{"formula": "orthorhombic Mg3N4Tc", "sg": "Pmn2_1, orthorhombic", "xc": "DFT-r2SCAN", "E_form [eV/atom]": -0.72}
{"formula": "tetragonal Ga2InLaPt", "sg": "P4/nmm, tetragonal", "xc": "DFT-r2SCAN", "hyperbolic spectral bandwidth Δ(ħω) [eV]": 0.00, "absorptive part ε2 of the interband dielectric function averaged from 800 to 2500 nm": 29}